Calculated properties

ScGe2InSe5 [P3m1] by LDA → cell volume per atom 23 Å³ per atom
ZnV2N4 [Fd-3m], on the lattice of ZnTa2N4 by MACE-MPA-0 (machine-learned potential) → lowest ω_opt(Γ) (< 0 if imaginary) -301.4 cm^-1
orthorhombic K3VS4 [Pnma] by r²SCAN and r²SCAN+rVV10 → high-frequency dielectric constant 3.99, ionic dielectric constant 3.98, refraction index 2.00, birefringence 0.054, electronic zero-frequency reflectivity R(0) 0.111, electronic polarizability volume 25.7 Å³ per formula unit
monoclinic Ba2C2At [C2/c] by r²SCAN+rVV10 → reflectance dip wavelength 500 nm, reflectivity at the bottom of the spectral dip 8 %
trigonal ScAl4Ti5N10 [P3m1], spin-orbit: if heavy by isotropic Eliashberg theory in r²SCAN → superconducting T_c within the isotropic approximation to Eliashberg theory 9.2 K
monoclinic FeTi4S8 [C2/m] by r²SCAN → net spin moment 0.2 μB/atom
VMoPt2 [P4/mmm] by r²SCAN → lightness in the CIE L*a*b* color space 83, CIELAB a* -1, CIELAB b* 1, chroma C* 1
Al0.625Mo0.375P [F-43m], disordered solid solution by r²SCAN (remark: The cell didn't keep the structure that is given, since its atoms lie 0.36 Å (rms) from their sites, so its values are those of a distorted form) → mean absolute spin magnetic moment within Mo atomic spheres 0.19 μ_B
cubic NbC(100)/cubic SrO(100) by r²SCAN+rVV10 with HSE06 band edges (remark: this method failed a lab check: a barrier's change between two metals on one substrate) → n-type Schottky barrier height 1.64 eV, p-type Schottky barrier height 3.14 eV
cubic In3O4 [Fd-3m] by r²SCAN → cell volume per atom 14 Å³ per atom
orthorhombic ordered Mg0.75Zn0.25 [Cmcm] by r²SCAN → principal component of the electric field gradient at the zinc site -3.47 ×10²¹ V/m², EFG asymmetry parameter η at the Zn site 0.76, magnitude of the Zn quadrupole coupling constant 10.2 MHz, highest ν_NQR(Zn) 2.81 MHz
orthorhombic CaPtAgAl5 [Imm2] by r²SCAN → elastic shear modulus 48.0 GPa, Young's modulus E 122 GPa, Poisson's coefficient ν 0.27, ρ_calc 5.33 g/cc, incompressibility K 89.3 GPa, elastic anisotropy (universal index) 0.04